* Lu2MnS4 (Fd-3m), at 600 K: r2SCAN size of cubic forces relative to harmonic forces in per cent for classical thermal motion 27, percentage contribution of four-phonon processes to the scattering of heat-carrying phonons 14, coherence contribution to lattice thermal conductivity in percent 6
* Sr3Mn2O6 (R-3c), at 600 K: r2SCAN+U size of cubic forces relative to harmonic forces in per cent for classical thermal motion 20, percentage contribution of four-phonon processes to the scattering of heat-carrying phonons 8, coherence contribution to lattice thermal conductivity in percent 20
* MnCaOS (Cmc2_1, #36), 300 K: r2SCAN size of cubic forces relative to harmonic forces in per cent for classical thermal motion 22, percentage contribution of four-phonon processes to the scattering of heat-carrying phonons 10, coherence contribution to lattice thermal conductivity in percent 3
* Cu3B7O13Br (F-43c, #219), 300 K: r2SCAN size of cubic forces relative to harmonic forces in per cent for classical thermal motion 10, percentage contribution of four-phonon processes to the scattering of heat-carrying phonons 9, coherence contribution to lattice thermal conductivity in percent 42
* BaCo3(P2O7)2 (P21/c), at 300 K: r2SCAN+U size of cubic forces relative to harmonic forces in per cent for classical thermal motion 13, percentage contribution of four-phonon processes to the scattering of heat-carrying phonons 6, coherence contribution to lattice thermal conductivity in percent 16
* corkite (PbFe3PO14SH6), 300 K: r2SCAN+U size of cubic forces relative to harmonic forces in per cent for classical thermal motion 15
* CrBeDy3S7 (P6_3, #173), 600 K: r2SCAN size of cubic forces relative to harmonic forces in per cent for classical thermal motion 24, percentage contribution of four-phonon processes to the scattering of heat-carrying phonons 9, coherence contribution to lattice thermal conductivity in percent 23
* PtSe2 (R-3m), at 300 K: r2SCAN+rVV10 size of cubic forces relative to harmonic forces in per cent for classical thermal motion 14, percentage contribution of four-phonon processes to the scattering of heat-carrying phonons 5, coherence contribution to lattice thermal conductivity in percent 0.00
* VYO4 (I4_1/amd, #141), 600 K: r2SCAN size of cubic forces relative to harmonic forces in per cent for classical thermal motion 19, percentage contribution of four-phonon processes to the scattering of heat-carrying phonons 15, coherence contribution to lattice thermal conductivity in percent 13
* RuBa2O2Se2 (C2/m, #12), 600 K: r2SCAN size of cubic forces relative to harmonic forces in per cent for classical thermal motion 30, percentage contribution of four-phonon processes to the scattering of heat-carrying phonons 13, coherence contribution to lattice thermal conductivity in percent 6
* Ba2Zn2AsPO (Cm), at 300 K: r2SCAN size of cubic forces relative to harmonic forces in per cent for classical thermal motion 23, percentage contribution of four-phonon processes to the scattering of heat-carrying phonons 7, coherence contribution to lattice thermal conductivity in percent 5
* In4GeS3 (I4/mmm), at 300 K: r2SCAN size of cubic forces relative to harmonic forces in per cent for classical thermal motion 24, percentage contribution of four-phonon processes to the scattering of heat-carrying phonons 19, coherence contribution to lattice thermal conductivity in percent 13
* CaF2 (Fm-3m, #225), 300 K: r2SCAN size of cubic forces relative to harmonic forces in per cent for classical thermal motion 19, percentage contribution of four-phonon processes to the scattering of heat-carrying phonons 12, coherence contribution to lattice thermal conductivity in percent 5
* Cu2GaAlS4 (I-42m), at 600 K: r2SCAN size of cubic forces relative to harmonic forces in per cent for classical thermal motion 28, percentage contribution of four-phonon processes to the scattering of heat-carrying phonons 23, coherence contribution to lattice thermal conductivity in percent 5